Calculated properties

[r²SCAN] SrMg4Ni (Pmma, orthorhombic), (001) facet, no spin: work function = 2.70 eV
[r²SCAN+rVV10] YSc4O (Cmcm), (100) surface: work function = 3.27 eV
[r²SCAN+rVV10] Rb2Na (P63/mmc, hexagonal), (0001) facet: work function = 2.35 eV
[r²SCAN] Sc2Al (P63/mmc, hexagonal), (0001) facet, terminated by half a plane of Sc, with ScAl beneath: work function = 2.98 eV
[r²SCAN] Fe2C, (010)-oriented film, about 10 Å thick (remark: doubtful): work function = 4.70 eV
[r²SCAN] ScPdPtGa (F-43m, cubic), (111) facet, Sc-terminated, with Pt beneath: work function = 2.66 eV
[HSE] RuGaO4, (001) film, about 8 Å thick ({101} on the underlying tetragonal axes), with Se for the outermost O: work function = 5.41 eV
[r²SCAN] V2CoNiSi2 (R-3m, rhombohedral), (11-20) facet, 3.8 Å film (remark: doubtful): work function = 4.45 eV
[GGA-PBEsol] MgIn4Ga4 (I4/mmm, tetragonal), (001) facet, 4.7 Å film: work function = 4.28 eV
[r²SCAN] Ba2ZrNbO6 (Fm-3m, cubic), (210) facet: work function = 1.62 eV
[r²SCAN] ZrW7 (P4/mmm, tetragonal), (113) facet: work function = 4.31 eV
[r²SCAN] ε-Ti2N (P42/mnm), (211) surface: work function = 3.36 eV
[HSE] Ir8Pt (I4/mmm, tetragonal), (101) facet, 10.4 Å film: work function = 5.21 eV
[r²SCAN] Fe2Pd7 (C2/m), (11-3) surface: work function = 4.88 eV
[GGA-PBEsol] MnAl, (100)-oriented film, about 8 Å thick (on the ordered crystal's own axes), with Ga for the outermost Al: work function = 4.71 eV
[r²SCAN+rVV10] La4PtTe2S (P2/m, monoclinic), (001) facet, terminated by half a plane of Te, with La beneath: work function = 4.55 eV
[r²SCAN] YZr3Ir2 (Pmc21), (010) surface, ending in Y over ZrIr: work function = 2.99 eV
[BLYP] NbPd2 (Immm, orthorhombic), (010) facet, 5.9 Å film: work function = 3.69 eV
[r²SCAN] Zr5Si3B (P63/mcm, hexagonal), (21-30) facet: work function = 4.26 eV
[GGA-PBEsol] RhPt2Pd8 (C2/m, monoclinic), (001) facet, 17.7 Å film: work function = 5.01 eV
[r²SCAN] MgPtGa2 (Cmcm), (001) surface: work function = 4.22 eV
[r²SCAN] TiNiGa (P-62m, hexagonal), (11-20) facet, terminated by Ni (out of 3 Ni), with 2 Ga beneath: work function = 4.51 eV
[DFT-LDA] TaNbCSe2, sheet, two layers, turned 180°, Se over C (remark: doubtful): work function = 5.28 eV
[r²SCAN] YZnGe (P63/mmc), (0001) surface, ending in Y over Zn: work function = 3.46 eV
[HISS] Y3PTe2, (10-10)-oriented film, about 11 Å thick (on the ordered crystal's own axes), with S for the outermost Te: work function = 3.26 eV
[HSE] Sc5SbSe5 (C2/m, monoclinic), (100) facet, 11.5 Å film: work function = 3.81 eV
[GGA-PBEsol] Zr2Ir2GeTe (P-4m2), (112) surface: work function = 3.90 eV
[r²SCAN] BaSrPd4Si4 (P4/mmm, tetragonal), (001) facet: work function = 1.19 eV
[r²SCAN] Ti2In5 (P4/mbm, tetragonal), (310) facet, In-terminated, with Ti beneath: work function = 4.22 eV
[r²SCAN+rVV10] Y6Bi2SbTe3 (C2/m, monoclinic), (001) facet, terminated by half a plane of Bi, with Y beneath: work function = 3.62 eV
[GGA-PBEsol] MgFe2 (P63/mmc, hexagonal), (10-10) facet, 8.3 Å film: work function = 3.98 eV
[r²SCAN] LaY4Al2 (R-3m, rhombohedral), (10-11) facet, 4.5 Å film: work function = 3.12 eV